Simulation summary

Within DFT-PBEsol, Sr2Cu2NiO2Se2 (I4/mmm) is found to have a cell volume of 287.9 Å³ and a number of formula units Z of 2.
Within DFT (r2SCAN), NbGeC2 (P3m1) is found to have a unit-cell volume (Z = 4) of 210.4 Å³.
Within DFT-PBEsol, InAlPAs (Cm) is found to have a volume of the conventional unit cell of 577.5 Å³ and a number of formula units Z of 6.
intermetallic TaNb2W13 (Amm2) was studied in DFT-PBEsol, where its cell volume (32 atoms) equals 511.8 Å³ and its volume per atom equals 15.99 Å³.
intermetallic BaBi (P-6m2) was studied in DFT (LDA), where its unit-cell volume equals 170.5 Å³, its number of atoms in the cell equals 4 and its volume per atom equals 42.63 Å³.
Within DFT-PBEsol, TlCu2BiCl6 (thallium copper bismuth chloride) (R-3) is found to have a unit cell volume (hexagonal axes, 30 atoms) of 861.4 Å³ and a volume per atom of 28.71 Å³.
Within r²SCAN+rVV10, Y3Rh2Ag (P4/mmm) is found to have a cell volume (Z = 1) of 126.3 Å³.
C24H20Cl2CuN4O4 (P-1) was studied in r²SCAN+rVV10, where its unit-cell volume (55 atoms) equals 524.1 Å³.
Nb2TiMoO8 (niobium titanium molybdenum oxide) (Pmmm) was studied in DFT-PBEsol, where its conventional cell volume (12 atoms) equals 134.2 Å³.
Within DFT-PBEsol, W6Pb2GeP3 (Cmm2) is found to have a unit cell volume of 394.7 Å³, a number of atoms in the cell of 24 and a volume per atom of 16.45 Å³.
MgGe2 (magnesium germanide) (R-3m) was studied in PET-OMAD-S (machine-learned potential), where its unit-cell volume (hexagonal axes, Z = 3) equals 184.3 Å³.
Y2CuTe (yttrium copper telluride) (R3m) was studied in HSE12, where its conventional cell volume (hexagonal axes, 12 atoms) equals 322.2 Å³ and its volume per atom equals 26.85 Å³.
Y2STe2 (R3m) was studied in MACE-MPA-0+D3(BJ) (machine-learned potential), where its unit cell volume (hexagonal axes) equals 450.8 Å³ and its number of atoms in the cell equals 15.
Within DFT-PBEsol, IrBiSe (P213) is found to have a unit-cell volume of 250.1 Å³ and a number of atoms in the cell of 12.
Within r²SCAN+rVV10, BiRuTe (bismuth ruthenium telluride) (P2_1/c) is found to have a conventional cell volume (12 atoms) of 280.2 Å³.
RbK2Br3 (rubidium potassium bromide) (P1) was studied in PET-OMAD-S+D3(BJ) (machine-learned potential), where its cell volume (12 atoms) equals 414.9 Å³ and its volume per atom equals 34.58 Å³.
intermetallic Nb4Cr (I4/m) was studied in PET-OMat-S (machine-learned potential), where its volume of the unit cell (10 atoms) equals 170.0 Å³.
Zr2SbN (P6_3/mmc) was studied in DFT (r2SCAN), where its volume of the conventional unit cell equals 139.9 Å³, its number of atoms in the cell equals 8 and its volume per atom equals 17.49 Å³.
Within r²SCAN+rVV10, NiOsSb4 (P2/m) is found to have a volume of the unit cell (6 atoms) of 128.3 Å³.
intermetallic CoGa (P2_13) was studied in r²SCAN+rVV10, where its unit cell volume equals 96.96 Å³, its number of atoms in the cell equals 8 and its volume per atom equals 12.12 Å³.
Within DFT (LDA), Ga4N2PAs (Imm2) is found to have a conventional cell volume (16 atoms) of 305.8 Å³.
Co2Sb2O5 (P-1) was studied in r²SCAN+U+rVV10, where its conventional cell volume equals 277.0 Å³ and its number of atoms in the cell equals 18.
ScCuSi (I4/mmm) was studied in DFT (r2SCAN), where its unit cell volume (12 atoms) equals 189.4 Å³ and its volume per atom equals 15.78 Å³.
intermetallic Ti2CrPt (Fm-3m) was studied in PET-OMat-S (machine-learned potential), where its volume of the unit cell (16 atoms) equals 235.9 Å³.